Simulation summary

Compound  Symmetry  Theory  Result
wurtzite CdTe  P6₃mc  bond-order (force field)  conventional cell volume (Z = 2) 136.4 Å³
Hg1 Mg1 O4 P1  P1̄  r2SCAN  conventional cell volume 191.5 Å³; number of atoms in the cell 14
N1 Sc1 Ti2  Cmmm  r2SCAN  conventional cell volume (8 atoms) 121.0 Å³
CsK2Sb  Fm-3m  r2SCAN  conventional cell volume 644.6 Å³; number of formula units Z 4
TiNbCuAl3  R3m  r2SCAN  conventional cell volume (hexagonal axes) 270.8 Å³; number of atoms in the cell 18
N4 Nb2 Ru1 Ta1  Pmm2  HSE06  conventional cell volume (Z = 1) 83.67 Å³
(C₂H₃N)₂(Br₂)  C2/m  r²SCAN+rVV10  conventional cell volume 373.5 Å³; number of formula units Z 2
As1 P3 Ta4  Cm  HSE03  conventional cell volume 256.1 Å³; number of formula units Z 2